Within r2SCAN+rVV10, Ir3K2Sb3 in P6_3/mcm is found to have a total magnetic moment per formula unit of 0.00 Bohr magnetons.

Br5CrCs2O in I4mm was studied in DFT (PBEsol) (remark: another spin order may be lower), where its total magnetic moment per formula unit equals 1.00 Bohr magnetons.

AgBaSe3Y in Cmcm was studied in r2SCAN+rVV10, where its total magnetic moment per formula unit equals 0.00 Bohr magnetons.

Cs8Te in I4/m was studied in r2SCAN meta-GGA, where its total magnetic moment per formula unit equals 0.00 Bohr magnetons.

Na3Co2O6 in Fdd2 was studied in r2SCAN meta-GGA (remark: the magnetic order is undecided), where its total magnetic moment per formula unit equals 3.00 Bohr magnetons.

CaFeO2 in P4/mmm was studied in SCAN (remark: other calculations of this phase find no net moment), where its total magnetic moment per formula unit equals 3.45 Bohr magnetons.

Within HSE06 hybrid DFT, NbRh2Fe in P4/mmm (remark: other calculations of this phase find no net moment) is found to have a total magnetic moment per formula unit of 3.62 Bohr magnetons.

Within r2SCAN meta-GGA, Ba3I8Sr in I4/mmm is found to have a total magnetic moment per formula unit of 0.00 Bohr magnetons.

CoRh in P4/mmm was studied in DFT (PBEsol), where its total magnetic moment per formula unit equals 1.83 Bohr magnetons.

vanadium dioxyfluoride (VO2F) in P1 was studied in r2SCAN meta-GGA, where its total magnetic moment per formula unit equals 0.00 Bohr magnetons.

Within r2SCAN meta-GGA, Al5CeCu2 in Immm (remark: the magnetic order is undecided) is found to have a total magnetic moment per formula unit of 0.00 Bohr magnetons.

Fe3Mn5 in R32 was studied in PBEsol+SOC (remark: another spin order may be lower), where its total magnetic moment per formula unit equals 10.72 Bohr magnetons.

Within r2SCAN+D3(BJ), S4TaV in C2/m (remark: another spin order may be lower) is found to have a total magnetic moment per formula unit of 1.90 Bohr magnetons.

tetragonal rubidium calcium fluoride was studied in r2SCAN meta-GGA, where its total magnetic moment per formula unit equals 0.00 Bohr magnetons.

AuIn2PdRh in Cmmm was studied in r2SCAN+rVV10, where its total magnetic moment per formula unit equals 0.00 Bohr magnetons.

Within r2SCAN meta-GGA, YScCr2B8 in P2/m is found to have a total magnetic moment per formula unit of 0.00 Bohr magnetons.

Within DFT-LDA, BaSrPbRuO6 in F-43m (remark: not the ground state) is found to have a total magnetic moment per formula unit of 2.83 Bohr magnetons.

Within r2SCAN meta-GGA, Mn2Co8AlIn5 in P2/m (remark: another spin order may be lower) is found to have a total magnetic moment per formula unit of 14.31 Bohr magnetons.

magnesium fluoride (MgF2) in Pnma was studied in r2SCAN+U, where its total magnetic moment per formula unit equals 0.00 Bohr magnetons.

F6Ga2Si in Fm-3m was studied in r2SCAN+rVV10, where its total magnetic moment per formula unit equals 0.00 Bohr magnetons.

KDyZnSe3 in Cmcm was studied in r2SCAN+rVV10 (remark: 4f moments left out), where its total magnetic moment per formula unit equals 0.00 Bohr magnetons.

NPaS in P4/nmm was studied in r2SCAN+D4, where its total magnetic moment per formula unit equals 0.00 Bohr magnetons.

filled skutterudite Co4Sb12Sr was studied in r2SCAN meta-GGA, where its total magnetic moment per formula unit equals 2.00 Bohr magnetons.

Rb(AsF3)(BF4) in P-1 was studied in r2SCAN meta-GGA, where its total magnetic moment per formula unit equals 0.00 Bohr magnetons.